ordered CuSe₀.₅Te₀.₅ [Pmm2] by PBE+D3(BJ) -> conventional cell volume 77.41 Å³, number of atoms in the cell 4
intermetallic Ba₁₂AgAu₅ [C2/m] by r2SCAN+rVV10 -> cell volume V (36 atoms) 1744 Å³
barium magnesium oxide (BaMg₂O₃) [Immm] by GGA-PBEsol -> volume of the unit cell 157.2 Å³, number of formula units Z 2
intermetallic InGa₂Bi₃ [I-4m2] by GGA-PBE -> unit-cell volume 427.5 Å³, number of atoms in the cell 12
francium cadmium telluride (Fr₂CdTe₂) [Ibam] by r2SCAN meta-GGA -> cell volume 965.8 Å³, number of atoms in the cell 20, volume per atom 48.29 Å³
Au3BiSe4 [I-42m] by DFT-LDA -> unit cell volume 423.3 Å³, number of atoms in the cell 16, volume per atom 26.46 Å³
copper zinc scandium sulfide (Cu₄Zn₄Sc₂S₉) [P3m1] by r2SCAN meta-GGA -> volume of the unit cell 349.2 Å³, number of atoms in the cell 19, volume per atom 18.38 Å³
magnesium tin cobalt oxide (MgSn₂CoO₄) [Pm] by GGA-PBEsol -> volume of the conventional unit cell (Z = 1) 112.2 Å³, volume per atom 14.03 Å³
NiGeTe [Pca2₁] by r2SCAN meta-GGA -> cell volume V 223.2 Å³, number of atoms in the cell 12
TaNbN2 [P31m] by BEEF-vdW -> unit cell volume 139.1 Å³, number of formula units Z 3, volume per atom 11.59 Å³
W₄MoCAs₄ [P3m1] by PET-MAD-S 1.6 (machine-learned potential) -> cell volume (10 atoms) 147.7 Å³, volume per atom 14.77 Å³
NbMo [Cmm2] by r2SCAN meta-GGA -> volume of the unit cell 200.4 Å³, number of formula units Z 6